{"compound": "Sr2Ca2Bi2O", "space_group": "No. 139", "method": "HSE06 + SOC", "undoped conductivity σ divided by scattering time τ at 600 K [×10¹⁸ per Ω m s]": 0.0020, "undoped conductivity σ divided by scattering time τ at 900 K [×10¹⁸ per Ω m s]": 0.042}
{"compound": "WRhPt4", "space_group": "No. 47", "method": "DFT (r2SCAN)", "modulus of elasticity in shear [GPa]": 125, "Young's modulus [GPa]": 326, "Poisson ratio (ν)": 0.31, "density [g cm⁻³]": 19.6, "B [GPa]": 286, "universal anisotropy index A^U": 0.37}
{"compound": "YNb2O5N", "space_group": "No. 1", "method": "r2SCAN shifted to the HSE06 gap", "absorption threshold for vertical transitions at α = 1 μm⁻¹ [eV]": 3.96, "calculated absorption onset relative to the band gap [eV]": 0.03, "absorption threshold for vertical transitions at α = 10 μm⁻¹ [eV]": 4.17, "α_dir(589 nm) [per μm]": 0.00, "ideal solar cell efficiency η (thickness L = 0.5 μm, direct absorption) [%]": 0.0}
{"compound": "byströmite (magnesium antimonate)", "system": "at 600 K", "method": "DFT (r2SCAN)", "lattice thermal conductivity along the a axis [W/mK]": 12, "κ_L,b [W/mK]": 12, "lattice thermal conductivity along [001] [W/mK]": 14}
{"compound": "ScCoIn2", "space_group": "Cmcm", "method": "DFT (r2SCAN)", "plasma frequency [eV]": 2.54, "rms electron group velocity at E_F [×10⁵ m/s]": 3.67, "ρ·λ [×10⁻¹⁶ Ω m²]": 30.9, "ω_p,min [eV]": 0.95, "ħω_p (max) [eV]": 3.15, "figure of merit ρλ along the optimal transport axis [×10⁻¹⁶ Ω m²]": 20.6}
{"compound": "CuZn2GaSe4", "space_group": "No. 160", "system": "neutral Ga vacancy defect, 32-atom cell, from the pure elements", "method": "DFT (r2SCAN)", "formation energy E_f [eV]": -0.33}
{"compound": "Ru2RhPt6", "space_group": "No. 12", "method": "DFT (r2SCAN)", "first-neighbor distance r(Ru–Ru) [Å]": 2.63, "d_NN(Ru–Pt) [Å]": 2.68, "d_NN(Rh–Pt) [Å]": 2.69}
{"compound": "LaAg3P2S8", "space_group": "No. 15", "method": "DFT (r2SCAN)", "remark": "without LO-TO splitting", "highest optical phonon frequency at Γ [cm⁻¹]": 566}
{"compound": "Al2GeSe", "space_group": "No. 122", "system": "Al-site Mg, in the growth that favours it most", "method": "r2SCAN with HSE06 band edges", "E_form at the VBM (q = +1) [eV]": 1.16, "E_form at the VBM (q = 0) [eV]": 1.43, "E_form at the VBM (q = -1) [eV]": 2.19}
{"compound": "FePS", "space_group": "No. 14", "system": "S-site N", "method": "r2SCAN with HSE06 band edges", "(+/2+) thermodynamic transition level above the valence band edge [eV]": 0.48, "(+/2+) thermodynamic transition level below the conduction band edge [eV]": 0.71, "(0/+) thermodynamic transition level above the valence band edge [eV]": 0.78, "(0/+) thermodynamic transition level below the conduction band edge [eV]": 0.41, "(-/0) thermodynamic transition level above the valence band edge [eV]": 0.81, "(-/0) thermodynamic transition level below the conduction band edge [eV]": 0.38}
{"compound": "LiLuC2O6", "space_group": "No. 148", "method": "CAM-B3LYP", "calculated minimum direct band gap [eV]": 10.50}
{"compound": "Li2In2GeSe6", "space_group": "No. 9", "method": "r2SCAN+rVV10", "modulus of elasticity in shear [GPa]": 15.9, "Young's modulus [GPa]": 39.8, "Poisson ratio (ν)": 0.26, "density [g cm⁻³]": 4.63, "B [GPa]": 26.7, "universal anisotropy index A^U": 0.34, "measured": "density 4.642 g/cm³ (monoclinic, X-ray density)"}
{"compound": "spinel ZnIn2O4", "space_group": "Fd-3m", "system": "Cl on O's site", "method": "r2SCAN with HSE06 band edges", "remark": "further charges may be stable", "(0/+) thermodynamic transition level above the valence band edge [eV]": 2.92, "(0/+) thermodynamic transition level below the conduction band edge [eV]": 0.03}
{"compound": "MgGeSe2", "space_group": "No. 164", "method": "DFT (r2SCAN)", "main component V_zz of the EFG tensor at Mg [×10²¹ V/m²]": 0.00, "main component V_zz of the EFG tensor at Ge [×10²¹ V/m²]": 0.044, "electric field gradient asymmetry η at the germanium nucleus": 0.00, "unsigned quadrupole coupling constant (QCC) of Ge [MHz]": 0.210, "highest NQR transition frequency for Ge [MHz]": 0.035, "main component V_zz of the EFG tensor at Se [×10²¹ V/m²]": 1.86}
{"compound": "ScZrRh6", "space_group": "No. 194", "method": "DFT (r2SCAN)", "plasma frequency [eV]": 4.44, "rms electron group velocity at E_F [×10⁵ m/s]": 3.33, "ρ·λ [×10⁻¹⁶ Ω m²]": 9.66, "ω_p,min [eV]": 4.31, "ħω_p (max) [eV]": 4.50, "figure of merit ρλ along the optimal transport axis [×10⁻¹⁶ Ω m²]": 8.78}
{"compound": "Tl3YSb2Te6", "space_group": "No. 12", "method": "r2SCAN+rVV10", "convex hull distance ΔE_hull [meV/atom]": 5, "cohesive energy (E_coh) [eV/atom]": 3.24, "density [g cm⁻³]": 7.02, "ΔE_f with SOC [eV/atom]": -0.535}
{"compound": "Y8SiBi5", "space_group": "I-4", "method": "r2SCAN+rVV10", "4d-projected local density of states at the Fermi level per eV per yttrium atom": 0.70, "3p-projected local density of states at the Fermi level per eV per silicon atom": 0.11, "6s-projected local density of states at the Fermi level per eV per bismuth atom": 0.005, "6p-projected local density of states at the Fermi level per eV per bismuth atom": 0.099}
{"compound": "Li2NpF8", "space_group": "No. 139", "method": "DFT (r2SCAN)", "μ_0M_s [T]": 0.087}
{"compound": "FrGaH3", "space_group": "No. 12", "method": "hybrid DFT (HSE06)", "calculated smallest direct band-gap energy E_g,dir [eV]": 3.84, "calculated E_g^SOC [eV]": 3.75, "calculated minimum direct band gap with spin-orbit coupling [eV]": 3.83}
{"compound": "YMnGe", "space_group": "No. 129", "method": "DFT (r2SCAN)", "volume-normalized absorption cross section of a small nanosphere in water (400–700 nm) [μm²/μm³]": 14, "volume-normalized absorption cross section of a small nanosphere in water (700–1350 nm) [μm²/μm³]": 4.1}
{"compound": "Ga3Al2P3S3", "space_group": "No. 25", "system": "Ga-site Cr, site 2h at 0.5 0.17 0.49", "method": "r2SCAN with HSE06 band edges", "free-to-bound emission linewidth at 300 K (hole capture in charge state -1) [eV]": 0.30}
{"compound": "ordered Mg0.5Hg0.5Se", "space_group": "No. 156", "method": "r2SCAN + SOC", "remark": "The undoped crystal's own electrons and holes change the coefficient by 10 μV/K or more up to 10¹⁸ per cm³ at 600 K and up to 10¹⁹ at 900 K, and the second set's often at heavier doping and lower temperature too. Those values, of which some even have their sign reversed, hang on the gap, and on giving electrons and holes the same relaxation time. r2SCAN usually makes a gap too narrow. HSE06 gives these bands a gap of 1.03 eV", "intrinsic carrier density at 600 K [per cm³]": 3.2e+16, "intrinsic carrier density at 900 K [per cm³]": 5.1e+17}
{"compound": "MnVO4", "space_group": "No. 74", "system": "(112) slab, outermost layer half a layer of O, subsurface half a layer of Mn, half a layer of O and O", "method": "r2SCAN+U", "sphere-integrated magnetic moment of the topmost manganese atoms [μB]": 3.14}
{"compound": "PrRuGe2", "space_group": "No. 63", "system": "(001) slab", "method": "DFT (r2SCAN)", "work function [eV]": 3.99}